First-principles data

formula, symmetry, case, theory, result
Rh2YLaB2N2, No. 99, -, DFT (r2SCAN), energy above the hull (EAH) 34 meV per atom; cohesive energy (E_coh) 6.36 eV/atom; density of states at the Fermi level 0.21 per eV per atom; band value of the electronic specific heat coefficient 4.08 mJ/(mol K²); ρ 7.49 g cm⁻³
Sr2Br3Cl, No. 115, -, DFT (r2SCAN), isotropically averaged linear thermal expansion coefficient (TEC) at 300 K 25.27 ppm/°C; Grüneisen constant γ at 300 K 1.975; molar heat capacity at constant pressure and 300 K 152.94 J/(mol K); standard entropy at 298.15 K 270.24 J/(mol K)
Ti2BaAs2, No. 139, -, DFT (r2SCAN), energy above the hull (EAH) 80 meV per atom; cohesive energy (E_coh) 4.50 eV/atom; density of states at the Fermi level 0.80 per eV per atom; band value of the electronic specific heat coefficient 9.45 mJ/(mol K²); ρ 5.38 g cm⁻³
L21 InPd2Zr, -, "(110)-oriented surface, thickness t = 6.9 Å", PBEsol+DMFT, Sommerfeld coefficient γ 4.996 mJ/(mol K²)
Ga3Pt8La3, No. 12, -, DFT (r2SCAN), energy above the hull (EAH) 0.0 meV per atom; cohesive energy (E_coh) 5.76 eV/atom; density of states at the Fermi level 0.32 per eV per atom; band value of the electronic specific heat coefficient 10.5 mJ/(mol K²); ρ 13.26 g cm⁻³; formation energy with SOC -1.027 eV/atom
MnHf4P6O24, No. 148, -, r²SCAN+U, "CV,m at 50 K 108 J/(mol K); CV,m at 100 K 252 J/(mol K); CV,m at 200 K 452 J/(mol K); CV,m at 298 K 574 J/(mol K); CV,m at 600 K 752 J/(mol K); CV,m at 1000 K 822 J/(mol K)"
HfScLaO5, No. 43, -, "PET-MAD, harmonic, at constant volume, on a structure that the potential relaxed and DFT didn't", harmonic heat capacity at 298 K by a learned potential 158.4 J/(mol K)
SrLa4In5, P4/mmm, -, DFT (r2SCAN), energy above the hull (EAH) 26 meV per atom; cohesive energy (E_coh) 3.57 eV/atom; density of states at the Fermi level 0.49 per eV per atom; band value of the electronic specific heat coefficient 11.5 mJ/(mol K²); ρ 6.42 g cm⁻³